Computed values

tetragonal O4SeTe (No. 84) | r2SCAN+rVV10 | energy of formation -0.9 eV/atom
Al2Mo3O12 (Pbcn), O vacancy, site 8d at 0.24 0.18 0.49 | hybrid DFT (HSE06) | transition level above valence band (+2/+1) 2.54 eV | transition level below conduction band (+2/+1) 2.75 eV | transition level above valence band (+1/0) 4.36 eV | transition level below conduction band (+1/0) 0.92 eV
rhombohedral F2HgMn (No. 166) | r2SCAN+U+rVV10 | electrons per atom (filled shells, Hg 5d) 10 | band centre from the Fermi level (filled shells, Hg 5d) -6.14 eV | electrons per atom (filled shells, Mn 3d) 5.1 | band centre from the Fermi level (filled shells, Mn 3d) -4.71 eV | electrons per atom (filled shells, F 2p) 5.7 | band centre from the Fermi level (filled shells, F 2p) -7.28 eV
triclinic CaHfO7Ti2 (No. 2), titanium vacancy (V_Ti), Wyckoff 2i, x = 0.08, y = 0.48, z = 0.25, growth conditions giving the defect its lowest formation energy | r2SCAN with HSE06 band edges | formation energy with Fermi level at valence band top (charge -3) 10.56 eV | formation energy with Fermi level at valence band top (charge -4) 12.34 eV
monoclinic O8Pb2Ti3 (No. 12) | r2SCAN+rVV10 and r2SCAN | electron Frohlich coupling 2.88 | electron polaron binding 202 meV | electron polaron mass 3.0 m_e | hole Frohlich coupling 1.92 | hole polaron binding 136 meV | hole polaron mass 1.0 m_e
monoclinic AgF4Mg (No. 14) | DFT (r2SCAN) | shear modulus 28.6 GPa | Young's modulus 77.3 GPa | Poisson ratio 0.35 | density 4.61 g/cm³ | hydrostatic bulk modulus 81.7 GPa | universal anisotropy index 3.1
monoclinic AlSe4Te (No. 10) | r2SCAN+rVV10 | mean interband ε2 from 800 to 2500 nm 4.3
cubic praseodymium aluminate | DFT (r2SCAN) | field gradient Vzz (Pr) 0.00 ×10²¹ V/m² | field gradient Vzz (Al) 0.00 ×10²¹ V/m² | field gradient Vzz (O) 1.35 ×10²¹ V/m² | field gradient's asymmetry (O) 0.00 | quadrupole coupling size (O) 0.834 MHz | highest NQR line (O) 0.250 MHz